DFT results

Q: What does PBE give for rock-salt ZrC (Fm-3m)?
A: The cell volume V (Z = 4) is 103.8 Å³.

Task: estimate the r²SCAN+rVV10 result for Bi4SSe5 (C2/m).
Answer: cell volume V 596.0 Å³, number of formula units Z 2 and volume per atom 29.80 Å³

Q: What does PBE give for BaBr6Cs2Pb (P4/mmm)?
A: The cell volume V is 472.3 Å³, the number of atoms in the cell is 10 and the volume per atom is 47.23 Å³.

Task: estimate the r2SCAN result for Ge2Ru2Sr (I4/mmm).
Answer: cell volume V (Z = 2) 192.7 Å³ and volume per atom 19.27 Å³

Task: estimate the PET-OMat-S (machine-learned potential) result for HfN3NbTi (P-3m1).
Answer: cell volume V (Z = 2) 129.6 Å³

Task: estimate the OFR2 result for As2Au2Sr (I4/mmm).
Answer: cell volume V 216.9 Å³, number of atoms in the cell 10 and volume per atom 21.69 Å³

Q: What does MACE-MPA-0 (machine-learned potential) give for Mn3SSe2 (C2/m)?
A: The cell volume V is 229.6 Å³ and the number of formula units Z is 2.

Q: What does PET-MAD-S 1.6 (machine-learned potential) give for cubic perovskite CaHfO3 (Pm-3m)?
A: The cell volume V is 67.75 Å³ and the number of atoms in the cell is 5.

Task: estimate the PBEsol result for Al2SeS (Pmn21).
Answer: cell volume V (8 atoms) 193.8 Å³

Task: estimate the MACE-MPA-0 (machine-learned potential) result for AgInPdRe (F-43m).
Answer: cell volume V (16 atoms) 274.3 Å³

Q: What does r2SCAN give for C2MoTaW (R3m)?
A: The cell volume V (hexagonal axes, Z = 3) is 180.1 Å³.

Task: estimate the MS0 result for Mg5S4Te2Zn (P3m1).
Answer: cell volume V 306.3 Å³ and number of formula units Z 1

Q: What does PBEsol give for As2CuGa3Se2 (P-4m2)?
A: The cell volume V (8 atoms) is 177.0 Å³.

Q: What does r2SCAN give for Mg2O4Pb (P21/c)?
A: The cell volume V is 337.1 Å³ and the number of formula units Z is 4.

Task: estimate the PBEsol result for ordered LiAl0.5In0.5Se2 (I-4).
Answer: cell volume V 389.0 Å³ and number of atoms in the cell 16

Task: estimate the r²SCAN+rVV10 result for RaSr2S3 (P-3m1).
Answer: cell volume V (Z = 1) 179.2 Å³ and volume per atom 29.87 Å³